Simulation summary

Crystal  Symmetry  Case  Theory  Remark  Result
Ba2WO3F4  Cc, No. 9  -  GW (G₀W₀@r2SCAN)  -  computed direct band gap 6.28 eV; QP weight at the VBM 0.76; Z(CBM) 0.81; computed E_g (with SOC) 6.18 eV; computed E_g^dir (with SOC) 6.18 eV
CaLa3S4  Pm-3m, No. 221  -  r2SCAN+rVV10  -  partial DOS of Ca 3d states at E_F per eV and Ca atom 0.36; partial DOS of La 5d states at E_F per eV and La atom 0.70; partial DOS of La 4f states at E_F per eV and La atom 0.17; partial DOS of S 3p states at E_F per eV and S atom 0.049
Hf4ZnC3Bi  P21/m, No. 11  -  r2SCAN  -  computed band gap E_g 0.00 eV
NaAgCdGeSe4  I-4, No. 82  -  r2SCAN  doubtful: the cell and its end members may not have kept one structure  formation energy referenced to the I-4 phases of Na2CdGeSe4 and Ag2CdGeSe4 -8.216 meV per atom
Ba3CrN3  P63/m  (10-11) surface, ending in Ba over Ba and N  r2SCAN  -  mean tensile surface stress (τ_11 + τ_22)/2 0.0 N/m
BaCu2Ga3  P6/mmm, No. 191  -  r2SCAN  -  unscreened plasma frequency 5.66 eV; root-mean-square Fermi velocity 8.36 ×10⁵ m/s; product of resistivity and mean free path 13.4 ×10⁻¹⁶ Ω m²; minimum plasma energy ħω_p 5.56 eV; ω_p,max 5.86 eV; ρ_0λ along the best axis 12.8 ×10⁻¹⁶ Ω m²
cubic perovskite KUO3  -  temperature: 300  HSE06  -  proportion of heat-carrying phonon scattering due to 4-phonon interactions at 300 K (Peierls-Boltzmann equation, HSE06 hybrid functional) 17.9 %; phonon mean free path at 50% cumulative lattice thermal conductivity at 300 K (BTE, HSE06) 9.6 nm
InPS4  P21/c, No. 14  -  r2SCAN+rVV10  -  E_exf (unrelaxed layer) 17.2 meV Å⁻²; stacking period per layer in the parent crystal 5.96 Å; minimum interlayer atom–atom distance 3.51 Å